Calculated properties

Compound; Symmetry; Functional; Result
CoS; F-43m; r2SCAN meta-GGA; "largest site-resolved magnetic moment 2.15 μB; magnetization 0.00 T; energy change from FM to the most stable non-FM ordering -206.7 meV per magnetic atom"
lithium tetraiodoaluminate (LiAlI4); Pmn21, orthorhombic; HSE06 hybrid DFT; calculated direct band gap 3.90 eV